First-principles data

r2SCAN+rVV10 with independent particles and HSE06's gap, where absorption reaches 1 per μm gives Si2P4O3F2 (P21) a photon energy at which the absorption coefficient reaches 1 μm⁻¹ of 1.70 eV.

r2SCAN+rVV10 predicts that TlZnMoO$_4$(OH) (Pnma) has a density of 6.19 g cm⁻³, an energy above the convex hull of competing phases of -8 meV atom⁻¹ and a cohesive energy E$_c$ of 4.66 eV/atom.

WC predicts that B2 AgCd (under 3 GPa pressure) has a density of states N(E) averaged over approximately E$_F$ ± 0.2 eV of 0.245 states/eV per atom and a mean Fermi velocity ⟨v$_F$⟩ of 14.70 10⁵ m/s.

r2SCAN+U predicts that Rb$_2$MnCl$_5$ (Cmc2$_1$) has a net spin moment of 0.50 Bohr magnetons per atom.

at 0 K, r2SCAN+rVV10 gives BaBiO$_2$I (I4mm) a largest clamped electro-optic coefficient of 9.11 pm/V, a largest n³r at constant strain of 102.5 pm/V and a n³r^S/ε in the optimum orientation (ε ∥ applied field) of 5.80 pm/V.

DFT-PBEsol predicts that CaCdPb2 (P4/mmm) has a net spin moment of 0.00 Bohr magnetons per atom.

r2SCAN+U predicts that MnSiF$_6$ (R-3) has a calculated electronic band gap of 5.75 eV.

DFT (r2SCAN) gives UAuAl (Pnma) a maximum magnetic moment on an individual atom of 2.59 μ_B, a saturation magnetic polarisation J$_s$ of 0.00 T, an abs((N_↑ − N_↓)/(N_↑ + N_↓)) at E$_F$ of 0.0 % and a FM stabilisation energy against the most favourable competing order of -12 meV per magnetic atom.

DFT (r2SCAN) gives CsCd$_4$P$_3$ (P4/mmm) (temperature: 300) a lattice thermal conductivity anisotropy ratio κ$_{max}$/κ$_{min}$ at room temperature (BTE, r2SCAN) of 3.08, a fractional contribution of intermode tunnelling to κ$_{ph}$ at room temperature from the phonon Boltzmann equation in r2SCAN of 11 % and a four-phonon (4ph) share of scattering among the phonons responsible for heat transport at room temperature from the Peierls–Boltzmann equation in r2SCAN of 19 %.

r2SCAN+rVV10 predicts that CaSiI$_4$ (P2$_1$/m) has a net spin moment of 0.00 Bohr magnetons per atom.

PET-OMAD-S (machine-learned potential) gives chalcopyrite CuGaS2 (I-42d) a bulk modulus of 83 GPa. In the lab, CuGaS2 (I-42d) shows a bulk modulus of 96 GPa (gallite, isothermal, static compression).

r2SCAN+D4 predicts that Zn(OH)$_2$ (Cmc2$_1$) has a density of 4.05 g cm⁻³. Measurements on Zn(OH)2 (ε, P212121) find a density of 3.053 g/cm³.

hybrid DFT (HSE06) predicts that PtSi$_4$P$_2$ (C2/m) has a formation energy of -0.23 eV/atom.

DFT (r2SCAN) predicts that CuFeO(PO4) (C2/c) has a density of 4.35 g cm⁻³, an energy above the convex hull of competing phases of 32 meV atom⁻¹ and a cohesive energy E$_c$ of 5.03 eV/atom.

PBEsol+DMFT at 600 K with a fixed double counting, paramagnetic gives Ta$_4$Co$_2$N (Fd-3m) a DMFT gap in the paramagnetic phase of 0.0 eV, a mass enhancement m*/m from DFT+DMFT of 1.3, a DMFT Sommerfeld coefficient C$_{el}$/T per formula unit of 42.1 mJ/(mol K²), a largest DMFT instantaneous on-site magnetic moment (z component) of 1.49 μ_B and a largest screened local moment along one axis from paramagnetic DMFT of 0.4 μ_B.

LAK gives a (110)-oriented CdO surface (Fm-3m) (film 11.7 angstroms in thickness) a calculated electronic band gap of 0.00 eV. Experimentally, bulk CdO (rocksalt, Fm-3m) has a band gap of 0.84 eV (300 K, indirect).